DFT results

formula & space group & system & observed & theory & remark & result \\
\hline
pyrochlore lutetium stannate & - & positive charge carriers (holes) & - & r²SCAN+SOC & - & maximum S²σ/τ at room temperature 27 ×10¹⁰ W/(m K² s); maximum S²σ/τ at 600 K 40 ×10¹⁰ W/(m K² s); maximum S²σ/τ at 900 K 42 ×10¹⁰ W/(m K² s) \\
baddeleyite-type hafnium(IV) oxide & - & $\mathrm{Ba_{Hf}}$–$\mathrm{N_{O}}$ complex & - & PBE0 & the host may rearrange around Ba_Hf–N_O(+3); the host may rearrange around Ba_Hf(0); the host may rearrange around N_O(+3) & pair binding energy (($\mathrm{Ba_{Hf}}$–$\mathrm{N_{O}}$)$^{3+}$ formed from $\mathrm{Ba_{Hf}}^{0}$ + $\mathrm{N_{O}}^{3+}$, energy released on pairing) 3.15 eV \\
Mg6Ir2Cu & P-3m1 & - & - & HSE06 & - & min. optical phonon freq. at Γ (imag. as negative) 49.75 1/cm \\
BaMgAs2 & P-6m2 & - & - & PBEsol & without LO-TO splitting & ω$_{max}$(Γ) 238 1/cm \\
bismuthyl fluoride & No. 62 & - & BiOF (E0_1 type, P4/nmm): density = 9.1 g/cm³ & r²SCAN+rVV10 & - & modulus of elasticity in shear 34.6 GPa; Young modulus 90.6 GPa; Poisson's ratio (μ) 0.31; D$_{calc}$ 9.49 g/cm³; hydrostatic bulk modulus 77.9 GPa; universal anisotropy index A^U 0.66 \\
Ga$_{3}$AlN$_{3}$Sb & No. 8 & +2.4% biaxial strain parallel to (001), zero out-of-plane strain & - & HSE06 & doubtful & calculated E$_{gap}$ 0.3 eV \\
SrLaAgSe$_{2}$S & No. 63 & electrons as charge carriers & - & r²SCAN+SOC & - & Seebeck coefficient S at T = 900 K and doping concentration 1e+18 cm⁻³ -624 μV K⁻¹; Seebeck coefficient S at T = 900 K and doping concentration 1e+19 cm⁻³ -426 μV K⁻¹; Seebeck coefficient S at T = 900 K and doping concentration 1e+20 cm⁻³ -234 μV K⁻¹; Seebeck coefficient S at T = 900 K and doping concentration 1e+21 cm⁻³ -80 μV K⁻¹ \\
BaCaSe2 & P4/mmm & - & - & PET-OMAD-S (machine-learned potential) & - & bulk modulus K 45 GPa \\
LiTaFeGe & No. 216 & - & - & r²SCAN & - & closest Li–Ge contact distance 2.54 Å; closest Li–Ta contact distance 2.54 Å; closest Ta–Fe contact distance 2.54 Å \\
InGaAl4P6 & #156 & - & - & PET-MAD-S 1.6 (machine-learned potential) & - & C$_{44}$ 36.24 GPa; ν$_{VRH}$ 0.263; Vickers hardness predicted by an empirical model 6.656 GPa; v$_{L}$ (polycrystal) 6.646 km/s; transverse sound velocity v$_{t}$ of the polycrystalline aggregate 3.770 km/s; Debye characteristic temperature from elastic data 449.9 K \\
Hf$_{2}$ZrNiPd$_{3}$As$_{4}$ & No. 6 & - & - & r²SCAN & - & ⟨q$_{Bader}$⟩(Hf) 1.70 e; ⟨q$_{Bader}$⟩(Zr) 1.73 e; ⟨q$_{Bader}$⟩(Ni) -0.17 e; ⟨q$_{Bader}$⟩(Pd) -0.47 e; ⟨q$_{Bader}$⟩(As) -0.88 e \\
α-P3N5 & C2/c & holes & - & r²SCAN+SOC & - & Seebeck coefficient S at room temperature and doping concentration 1e+18 cm⁻³ 499 μV K⁻¹; Seebeck coefficient S at room temperature and doping concentration 1e+19 cm⁻³ 304 μV K⁻¹; Seebeck coefficient S at room temperature and doping concentration 1e+20 cm⁻³ 130 μV K⁻¹ \\
SrAgIn$_{3}$ & No. 63 & - & - & r²SCAN & - & ρλ figure of merit along the worst transport axis 20.6 ×10⁻¹⁶ Ω m² \\
MnPt3O6 & Cmmm & - & - & r²SCAN+U & - & V/N 11 Å3/atom \\
Ba$_{3}$Ti$_{2}$O$_{7}$ & No. 42 & point defect $\mathrm{Al_{Ti}}$ & - & r²SCAN with HSE06 band edges & - & N$_{unpaired}$ (q = +2) 1; N$_{unpaired}$ (q = +1) 0.00; N$_{unpaired}$ (q = 0) 1; N$_{unpaired}$ (q = -1) 0.00 \\
Ba5Sn & P4/mmm & on the lattice of Ba5Ga & - & PET-OMat-S (machine-learned potential) & - & G$_{VRH}$ 7.57 GPa; E$_{VRH}$ 18.63 GPa; C$_{11}$ 26.74 GPa; C$_{12}$ 3.42 GPa; C$_{13}$ 7.49 GPa; C$_{33}$ 15.13 GPa \\
La$_{2}$Pd$_{2}$In & No. 71 & - & - & r²SCAN & - & unscreened free-carrier plasma energy ħω_p 3.71 eV; minimum Drude plasma frequency over polarization directions 3.55 eV; energy of the lowest plasmon mode 10.76 eV; localised surface plasmon Q factor (−ε$_{1}$/ε$_{2}$) for 633 nm light 0.23; total solar absorptance of an opaque surface 44 %; T$_{vis}$ of a 10 nm film 33 % \\
Pb$_{6}$SSe$_{4}$Te & No. 156 & biaxially strained by -2.4% in the (0001) plane & - & HSE06 & - & lattice parameter a 4.273 Å; lattice parameter c 21.97 Å; D$_{calc}$ 8.217 g/cm³; ⟨d$_{NN}$⟩ 3.053 Å; shortest bond length from S to its first coordination sphere 2.989 Å; distance from sulfur to the furthest atom in its first coordination sphere 2.991 Å \\
SnSi3 & C2/m & - & - & PBEsol & - & min. optical phonon freq. at Γ (imag. as negative) 55.23 1/cm; average lattice thermal conductivity at room temperature 28.75 W m-1 K-1; isotopically pure lattice thermal conductivity κ$_{pure}$ at room temperature, averaged over x, y and z 30.76 W m-1 K-1 \\
hexagonal nickel monoselenide & - & - & - & r²SCAN & - & wavenumber of the most intense Raman band 165 1/cm \\
ZrMoAl$_{6}$ & No. 123 & - & - & r²SCAN & - & imaginary part of the interband dielectric function at 0.5 eV 6.0; imaginary part of the interband dielectric function at 0.75 eV 23; imaginary part of the interband dielectric function at 1 eV 19; imaginary part of the interband dielectric function at 1.25 eV 19; imaginary part of the interband dielectric function at 1.5 eV 24; imaginary part of the interband dielectric function at 2 eV 23 \\
La$_{2}$Ni$_{2}$Ge$_{3}$ & No. 63 & - & - & r²SCAN & - & imaginary part of the interband dielectric function at 0.5 eV 40; imaginary part of the interband dielectric function at 0.75 eV 33; imaginary part of the interband dielectric function at 1 eV 30; imaginary part of the interband dielectric function at 1.25 eV 21; imaginary part of the interband dielectric function at 1.5 eV 20; imaginary part of the interband dielectric function at 2 eV 20 \\
Na3Pb2PaSe6 & C2/m & - & - & r²SCAN+rVV10 & - & energy above the convex hull 0.0 meV/atom; E$_{coh}$ 3.98 eV/atom; D$_{calc}$ 6.12 g/cm³; ΔH$_{f}$ (incl. SOC) -1.223 eV/atom \\
NbFe6Ge6 & P6/mmm & (10-11) surface, ending in 2 Ge over 3 Fe & - & r²SCAN & - & surface formation energy 1.4 J m⁻² \\
MnCoNiAl & F-43m & - & - & r²SCAN & - & modulus of elasticity in shear 112 GPa; Young modulus 279 GPa; Poisson's ratio (μ) 0.25; D$_{calc}$ 7.04 g/cm³; hydrostatic bulk modulus 182 GPa; universal anisotropy index A^U 0.81 \\
YSc$_{4}$GaN$_{6}$ & No. 10 & neutral point defect $\mathrm{Vac_{N}}$ (site 1 of 4), 24-atom supercell, referenced to the pure elements & - & LAK & doubtful: it includes the strain energy of another functional's geometry & energy of formation 3.2 eV \\
BaYb$_{2}$Sb$_{2}$ & No. 164 & - & - & r²SCAN+rVV10 & - & occupied Sb 5s band centre relative to E$_{F}$ -9.35 eV; 5p-projected electron count per Sb site in the occupied bands 4.2; occupied Sb 5p band centre relative to E$_{F}$ -2.45 eV \\
Rb3Au3Bi2 & R-3m & - & - & r²SCAN+rVV10 & - & electron density-of-states effective mass 0.37 m0; effective density of states in the conduction band at room temperature 5.6e+18 per cm³; spacing of the two lowest CBs 0.75 eV; valence-band hole effective mass 0.49 m0; density-of-states mass m$_{d}$* for holes 2.7 m0; effective valence band density of states (300 K) 1.1e+20 per cm³ \\
TlCuZrSe$_{3}$ & No. 63 & temperature: 600, bands: hse06, carriers: electrons, doping: 19 & - & phonons at Γ and the response to a field (r²SCAN+rVV10) & - & static relative permittivity supplied to AMSET 48.6; effective energy of the polar optical phonons 19 meV \\
LaS deposited on GaSb(001) & - & - & - & r²SCAN with HSE06 band edges & this method failed its lab check & Φ$_{Bn}$ 0.19 eV; Φ$_{Bp}$ 0.34 eV \\
C$_{6}$H$_{4}$CsNO$_{3}$ & No. 14 & - & - & r²SCAN+rVV10 & - & bandgap pressure coefficient α$_{P}$ -59.1 meV/GPa; calculated bandgap volume deformation potential α$_{V}$ 1.01 eV; calculated rate of change of the minimum vertical gap with the natural logarithm of volume 0.72 eV; hydrostatic bulk modulus 17.2 GPa \\
fergusonite thulium orthoniobate & - & - & - & r²SCAN & - & constant-volume specific heat capacity at 298 K 0.347 J/g·K \\